Calculated properties

CuV6O15 (space group P1) | r2SCAN+U | cell volume: 524.0 Å³ | number of atoms in the cell: 44 | volume per atom: 11.91 Å³
YRh2Zn3 (space group P6/mmm) | PET-OMAD-S (machine-learned potential) | unit cell volume (6 atoms): 96.61 Å³ | volume per atom: 16.10 Å³
IrV2O5 (space group Pmn21) | r2SCAN+U | cell volume (48 atoms): 498.7 Å³
VPtGa (space group F-43m) | DFT-PBEsol | unit cell volume (12 atoms): 197.2 Å³
Ba24CuSn7O40 (space group I-4) | DFT-r2SCAN | volume of the unit cell: 2712 Å³ | number of atoms in the cell: 144 | volume per atom: 18.83 Å³
SBr2 (space group Cc) | rev-vdW-DF2 | cell volume V (Z = 4): 352.3 Å³ | volume per atom: 29.36 Å³
Pd4Al3Sn (space group R3) | DFT-r2SCAN | unit cell volume (hexagonal axes, Z = 3): 370.0 Å³
HfZrAg (space group P4/nmm) | DFT-PBEsol | unit-cell volume: 120.5 Å³ | number of formula units Z: 2
K2Ba2FeNb3O12 (space group R3m) | r2SCAN+U | unit cell volume (hexagonal axes): 1582 Å³ | number of atoms in the cell: 120
In3GaP4 (space group P-43m) | PET-MAD-S 1.6 (machine-learned potential) | volume of the conventional unit cell: 194.0 Å³ | number of atoms in the cell: 8
ZrTiGe2 (space group Amm2) | DFT (LDA) | volume of the conventional unit cell: 133.1 Å³ | number of formula units Z: 2
Ga2SiS5 (space group Imm2) | DFT-r2SCAN | unit cell volume (Z = 2): 349.4 Å³ | volume per atom: 21.84 Å³
NbPdGe (space group P-62m) | DFT-r2SCAN | unit cell volume: 142.9 Å³ | number of formula units Z: 3 | volume per atom: 15.88 Å³
AgCuCdSnSe4 (space group I-4) | r2SCAN+rVV10 | volume of the conventional unit cell (Z = 2): 413.1 Å³
V8SeS3 (space group I4mm) | vdW-DF3-opt1 | cell volume: 344.1 Å³ | number of atoms in the cell: 24
ScTeI7 (space group P-1) | DFT-r2SCAN | cell volume V (Z = 2): 774.5 Å³ | volume per atom: 43.03 Å³